Calculated properties

Formula; Symmetry; Functional; Cohesive energy with spin-orbit coupling [eV/atom]
Hf(HPO3)2; P-3; r²SCAN+rVV10; 5.56
CaOs2O6; P-31m; r²SCAN; 5.52